At the r2SCAN+U level, Rb2CaFeF6 [I4/mmm] shows a calculated minimum direct band gap of 3.57 eV.
At the r2SCAN level, Nb4B2TiSe [P-6m2] shows a calculated energy gap of 0.00 eV.
At the PBEsol+DMFT level, the (001) surface of Ti5MoMn6 [Immm] (12.5 Å film) shows a largest lasting magnetic moment of any d shell in the paramagnetic regime of 1.162 Bohr magnetons, a max. d-shell μ_inst of 2.328 Bohr magnetons and a ratio of the quasiparticle effective mass to the band mass of 1.682.
At the a model fitted to full electron-phonon transport (PBEsol, on bands fitted to HSE06's) level, Cs3TmS3 [C2/m] shows a p-type PF_max (averaged over directions, model fitted to full electron-phonon matrix elements) of 1.0 μW/(cm K²).